First-principles data

r2SCAN+rVV10 run on In₅GaI₆ (indium gallium iodide) [C2/m] finished: number of electrons in occupied 5p states per I atom = 5.2, normalized first moment of the occupied I 5p projected density of states about the VBM = -2.99 eV
r2SCAN run on CaLaPdAu [Amm2] finished: number of electrons in occupied 5d states per La atom = 2.3, DOS-weighted average of E − EF over occupied La 5d states = -2.24 eV, number of electrons in occupied 4f states per La atom = 0.2, DOS-weighted average of E − EF over occupied La 4f states = -2.28 eV, number of electrons in occupied 4d states per Pd atom = 9.4, DOS-weighted average of E − EF over occupied Pd 4d states = -3.12 eV
r2SCAN+rVV10 run on C₁₈H₁₄N₄OS [P2₁] finished: number of electrons in occupied 2p states per N atom = 3.3, normalized first moment of the occupied N 2p projected density of states about the VBM = -5.08 eV, number of electrons in occupied 3p states per S atom = 3.8, normalized first moment of the occupied S 3p projected density of states about the VBM = -4.33 eV
r2SCAN run on Zr6CoAs2 [P-62m] finished: number of electrons in occupied 4p states per As atom = 3.8, DOS-weighted average of E − EF over occupied As 4p states = -3.80 eV
r2SCAN run on LaFeSi (lanthanum iron silicide) [Pnma] finished: number of electrons in occupied 5d states per La atom = 2.5, DOS-weighted average of E − EF over occupied La 5d states = -2.44 eV, number of electrons in occupied 4f states per La atom = 0.2, DOS-weighted average of E − EF over occupied La 4f states = -1.69 eV, number of electrons in occupied 3d states per Fe atom = 6.7, DOS-weighted average of E − EF over occupied Fe 3d states = -2.47 eV
r2SCAN run on La2Au3Al4Sn [P-4m2] finished: number of electrons in occupied 5d states per La atom = 2.3, DOS-weighted average of E − EF over occupied La 5d states = -2.26 eV, number of electrons in occupied 4f states per La atom = 0.2, DOS-weighted average of E − EF over occupied La 4f states = -1.86 eV, number of electrons in occupied 5d states per Au atom = 9.5, DOS-weighted average of E − EF over occupied Au 5d states = -5.49 eV
r2SCAN run on Zr₆ON₅ [C2/m] finished: number of electrons in occupied 4d states per Zr atom = 2.5, DOS-weighted average of E − EF over occupied Zr 4d states = -4.22 eV, number of electrons in occupied 2p states per O atom = 5.0, DOS-weighted average of E − EF over occupied O 2p states = -7.01 eV, number of electrons in occupied 2p states per N atom = 4.1, DOS-weighted average of E − EF over occupied N 2p states = -5.53 eV
r2SCAN run on FeNi₄Zn intermetallic [C2/m] finished: number of electrons in occupied 3d states per Fe atom = 6.6, DOS-weighted average of E − EF over occupied Fe 3d states = -3.30 eV, number of electrons in occupied 3d states per Ni atom = 8.9, DOS-weighted average of E − EF over occupied Ni 3d states = -2.01 eV, number of electrons in occupied 3d states per Zn atom = 10, DOS-weighted average of E − EF over occupied Zn 3d states = -7.49 eV